Q: What does DFT (r2SCAN) give for rhombohedral ordered HfGa0.5Al1.5 (space group R-3m, No. 166)?
A: The magnitude of the Ga quadrupole coupling constant is 3.64 MHz, the highest Ga NQR frequency is 1.82 MHz, the Al-site Vzz is 1.10 ×10²¹ V/m², the EFG asymmetry (Al) is 0.36, the magnitude of the Al quadrupole coupling constant is 3.88 MHz and the highest Al NQR frequency is 1.14 MHz.

Q: What does revM11 give for hexagonal ZnSnSSe (space group P63mc, No. 186)?
A: The computed minimum direct band gap is 5.380 eV.

Q: What does DFT (r2SCAN) give for the (001) surface of AgPtTeO6 (space group C2/c) (ending in half a plane of Ag over 3 O)?
A: The outward relaxation of surface Ag atoms relative to the slab center is -0.36 Å.

Q: What does r2SCAN+rVV10 give for triclinic C24H34N4NiS4 (space group P-1, No. 2)?
A: The 2p orbital population per C atom (occupied states) is 2.8, the occupied C 2p band center relative to the valence band maximum is -5.81 eV, the 3p orbital population per S atom (occupied states) is 4.3 and the occupied S 3p band center relative to the valence band maximum is -3.29 eV.

Task: estimate the r2SCAN+rVV10 result for amorphous Ta52Ba19Ti17W12 oxide (remark: a learned potential made the glass; this method failed its lab check; its conductivities tend to be low).
Answer: κAF(600 K) 0.677 W/(m K)

Task: estimate the r2SCAN+SOC result for Ca2Zn7Ga (space group P-4m2).
Answer: electronic density of states near the Fermi level (within about 0.4 eV) 0.406 states/eV per atom

Q: What does DFT (r2SCAN) give for Sc2MgZn8 (space group Immm)?
A: The Sc 3d contribution to N(EF) in states per eV per Sc atom is 0.98 and the Zn 3d contribution to N(EF) in states per eV per Zn atom is 0.010.

Task: estimate the DFT (r2SCAN) result for Y2Mo4Si3C3 (space group C2/c).
Answer: Y 4d contribution to N(EF) in states per eV per Y atom 0.25, Mo 4d contribution to N(EF) in states per eV per Mo atom 0.74, Si 3p contribution to N(EF) in states per eV per Si atom 0.11 and C 2p contribution to N(EF) in states per eV per C atom 0.097

Q: What does DFT (r2SCAN) give for cubic YNi4Pt intermetallic (space group F-43m, No. 216)?
A: The density of states at the Fermi energy is 1.02 per eV per atom.

Task: estimate the r2SCAN+U result for rhombohedral zinc cobalt iron oxide (ZnCoFe4O8) (space group R3m, No. 160).
Answer: C11 299 GPa, C12 135 GPa, C13 127 GPa, C33 299 GPa, C44 57.4 GPa and C14 17.2 GPa

Q: What does r2SCAN+rVV10 give for monoclinic cesium samarium zirconium sulfide (Cs2Sm2ZrS6) (space group C2/m, No. 12)?
A: The E_f is -2.07 eV per atom.

Task: estimate the DFT (r2SCAN) result for Y3Al4Ge2 (space group C2/m).
Answer: bare Drude plasma energy 3.60 eV, smallest principal Drude plasma energy ħω_p 3.08 eV, position of the lowest plasmon resonance 14.72 eV, plasmonic quality factor −ε1/ε2 at 633 nm 0.02, solar absorptivity of the opaque material 45 % and daylight transmittance of a 10 nm film 22 %